DFT results

## KNO3 (nitrate of potash) (R3m, no. 160)
HSE06, on the structure from r²SCAN, of the electrons alone results
HSE06 refractive index: 1.462
birefringence at the HSE06 level: 0.197
expt.: KNO3 (Pnma): refractive index = 1.335 (at 589 nm, lower of two listed indices); KNO3 (orthorhombic nitre, Pnma): size of the birefringence = 0.17 (at 589 nm)

## lutetium niobium nitride (LuNbN2) (P6_3/mmc, no. 194)
HSE06, on the structure from r²SCAN, of the electrons alone results
HSE06 refractive index: 4.006
birefringence at the HSE06 level: 0.773

## KNaSiF6 (sodium potassium fluorosilicate) (F-43m, no. 216)
HSE06, on the structure from r²SCAN+rVV10, of the electrons alone, at long wavelengths results
HSE06 refractive index: 1.335
birefringence at the HSE06 level: 0.000

## CaRe2O8 (calcium perrhenate) (P4/nnc, no. 126)
HSE06, on the structure from r²SCAN, of the electrons alone, at long wavelengths results
HSE06 refractive index: 1.600
birefringence at the HSE06 level: 0.023

## ZnNi(CN)4 (zinc tetracyanonickelate(II)) (Cccm, no. 66)
HSE06, on the structure from r²SCAN, of the electrons alone, at long wavelengths results
HSE06 refractive index: 1.607
birefringence at the HSE06 level: 0.284

## lithium thallium molybdenum oxide (LiTlMoO4) (R3, no. 146)
HSE06, on the structure from r²SCAN, of the electrons alone results
HSE06 refractive index: 1.768
birefringence at the HSE06 level: 0.028

## cesium bismuth platinum oxide (CsBiPtO3) (C2/m, no. 12)
HSE06, on the structure from r²SCAN, of the electrons alone, at long wavelengths results
HSE06 refractive index: 1.918
birefringence at the HSE06 level: 0.291

## willemite (zinc orthosilicate)
HSE06, on the structure from r²SCAN, of the electrons alone, at long wavelengths results
HSE06 refractive index: 1.680
birefringence at the HSE06 level: 0.029
expt.: refractive index = 1.69 (willemite, at 589 nm, single value listed), size of the birefringence = 0.02 (rhombohedral)

## thallium strontium oxide (Tl2SrO2) (P-3m1, no. 164)
HSE06, on the structure from r²SCAN, of the electrons alone, at long wavelengths results
HSE06 refractive index: 2.419
birefringence at the HSE06 level: 0.199